Q: What does r2SCAN+D3(BJ)-ATM give for Sr3Ca3GeO8 [C2/m] (remark: doubtful: it includes the strain energy of another functional's geometry)?
A: The energy of formation is -2.9 eV per atom.

Q: What does HSEsol give for monoclinic KMg₁₆Zn₁₅Te₃₁Br [Cm, No. 8]?
A: The energy of formation is -0.8 eV per atom.

Q: What does DFT (r2SCAN) give for orthorhombic Na₂TiSiS₅ [Cmc2₁, No. 36]?
A: The energy of formation is -1.3 eV per atom.

Q: What does r2SCAN+rVV10 give for corundum-type In2O3 [R-3c]?
A: The energy of formation is -1.9 eV per atom.
Experiment gives it a formation enthalpy of -925.92 kJ/mol (α, 298 K).

Task: estimate the DFT (r2SCAN) result for hexagonal Na₃HoSi₂O₇ [P6₃/m, No. 176].
Answer: energy of formation -2.9 eV per atom

Q: What does DFT (r2SCAN) give for Sc2S2Te [P-3m1]?
A: The energy of formation is -1.8 eV per atom.

Q: What does rVV10 give for monoclinic HfTaS₂Se₂ [Cm, No. 8]?
A: The energy of formation is -1.2 eV per atom.

Q: What does DFT (r2SCAN) give for monoclinic sodium cadmium silicide (Na₆CdSi₂) [C2/m, No. 12]?
A: The energy of formation is 0.0 eV per atom.

Task: estimate the DFT-PBEsol result for NiAs-type MgS [P63/mmc].
Answer: energy of formation -1.5 eV per atom
In experiments on MgS (Fm-3m), the formation enthalpy is -346 kJ/mol (298.15 K).

Task: estimate the DFT (r2SCAN) result for BiScO4 [P2/c].
Answer: energy of formation -2.1 eV per atom

Task: estimate the r2SCAN+D3(BJ)-ATM result for tetragonal vanadium ruthenium germanide (V₅RuGe₂) [P4̄m2, No. 115].
Answer: energy of formation -0.5 eV per atom

Q: What does r2SCAN+rVV10 give for rhombohedral nickel indium telluride (Ni₃In₂Te₂) [R3̄m, No. 166] (remark: doubtful: it includes the strain energy of another functional's geometry)?
A: The energy of formation is -0.2 eV per atom.